Q: What does r²SCAN+rVV10 and r²SCAN give for In3 P1 S3 in Pmn2_1?
A: The stiffness matrix element C44 is 18.0 GPa, the stiffness matrix element C55 is 25.2 GPa and the stiffness matrix element C66 is 4.3 GPa.

Task: estimate the r²SCAN+rVV10 result for Ag2 Al1 Mn1 Te4 in I-4.
Answer: stiffness matrix element C16 0.0 GPa

Q: What does r²SCAN+rVV10 give for La2 P1 Se1 in R-3m?
A: The stiffness matrix element C11 is 133 GPa, the stiffness matrix element C12 is 40.5 GPa, the stiffness matrix element C13 is 58.0 GPa, the stiffness matrix element C33 is 112 GPa, the stiffness matrix element C44 is 61.8 GPa and the stiffness matrix element C14 is 24.1 GPa.

Task: estimate the r²SCAN+rVV10 result for Bi1 Cl1 Cu3 O8 Se2 in Pmmn.
Answer: stiffness matrix element C44 27.3 GPa, stiffness matrix element C55 24.4 GPa and stiffness matrix element C66 28.4 GPa

Q: What does r²SCAN give for Cu1 Mg5 Pd6 in Immm (remark: elastically unstable)?
A: The stiffness matrix element C11 is 192 GPa, the stiffness matrix element C12 is 92.7 GPa, the stiffness matrix element C13 is 49.8 GPa, the stiffness matrix element C22 is 160 GPa, the stiffness matrix element C23 is 92.2 GPa and the stiffness matrix element C33 is 192 GPa.

Task: estimate the r²SCAN+U result for In1 O6 Sb1 V1 in C2/c.
Answer: stiffness matrix element C44 75.1 GPa, stiffness matrix element C55 81.2 GPa, stiffness matrix element C66 99.3 GPa, stiffness matrix element C15 -2.9 GPa, stiffness matrix element C25 7.5 GPa and stiffness matrix element C35 3.2 GPa

Q: What does r²SCAN+rVV10 give for Ag1 Cu1 P1 Se4 in I-4?
A: The stiffness matrix element C16 is -5.1 GPa.

Q: What does r²SCAN+rVV10 give for C8H18MnN16O6 in P-1?
A: The stiffness matrix element C11 is 57.4 GPa, the stiffness matrix element C12 is 6.8 GPa, the stiffness matrix element C13 is 38.5 GPa, the stiffness matrix element C22 is 24.0 GPa, the stiffness matrix element C23 is 13.0 GPa and the stiffness matrix element C33 is 97.5 GPa.

Task: estimate the r²SCAN+rVV10 result for Br2 Cu1 O2 Sr2 in I4/mmm.
Answer: stiffness matrix element C11 140 GPa, stiffness matrix element C12 60.4 GPa, stiffness matrix element C13 26.3 GPa, stiffness matrix element C33 30.3 GPa, stiffness matrix element C44 28.1 GPa and stiffness matrix element C66 66.6 GPa

Q: What does r²SCAN give for B1 F5 Sr1 in C2/c (remark: elastically unstable)?
A: The stiffness matrix element C44 is -2.7 GPa, the stiffness matrix element C55 is 28.5 GPa, the stiffness matrix element C66 is 2.1 GPa, the stiffness matrix element C15 is -18.3 GPa, the stiffness matrix element C25 is -1.3 GPa and the stiffness matrix element C35 is 7.5 GPa.

Task: estimate the r²SCAN+rVV10 result for cotunnite-type PbBr2.
Answer: stiffness matrix element C11 38.7 GPa, stiffness matrix element C12 25.7 GPa, stiffness matrix element C13 15.1 GPa, stiffness matrix element C22 43.5 GPa, stiffness matrix element C23 22.0 GPa and stiffness matrix element C33 38.8 GPa

Task: estimate the r²SCAN result for SrInSn4 in Immm.
Answer: stiffness matrix element C44 17.2 GPa, stiffness matrix element C55 23.0 GPa and stiffness matrix element C66 20.1 GPa

Task: estimate the r²SCAN+rVV10 result for Cl8 H2 Na1 Np1 in P-1.
Answer: stiffness matrix element C11 18.7 GPa, stiffness matrix element C12 4.5 GPa, stiffness matrix element C13 6.7 GPa, stiffness matrix element C22 16.5 GPa, stiffness matrix element C23 5.3 GPa and stiffness matrix element C33 26.5 GPa

Q: What does r²SCAN give for CaV2Ru3 in P4/mmm?
A: The stiffness matrix element C11 is 322 GPa, the stiffness matrix element C12 is 83.9 GPa, the stiffness matrix element C13 is 90.3 GPa, the stiffness matrix element C33 is 197 GPa, the stiffness matrix element C44 is 58.9 GPa and the stiffness matrix element C66 is 70.7 GPa.

Q: What does r²SCAN+U give for Ni3(SeO3)3·H2O in P-1?
A: The stiffness matrix element C24 is -8.0 GPa, the stiffness matrix element C25 is -0.8 GPa, the stiffness matrix element C26 is -2.3 GPa, the stiffness matrix element C34 is -10.0 GPa, the stiffness matrix element C35 is -5.1 GPa and the stiffness matrix element C36 is -2.1 GPa.

Q: What does r²SCAN give for Ca2Rh2In in Immm?
A: The stiffness matrix element C44 is 19.3 GPa, the stiffness matrix element C55 is 37.5 GPa and the stiffness matrix element C66 is 40.2 GPa.